Calculated properties

Task: estimate the HSE06+D3 result for tungsten(IV) sulfide (R3m).
Answer: calculated band-gap energy 1.33 eV
Experimentally, it has an optical gap of 2.07 eV (3R).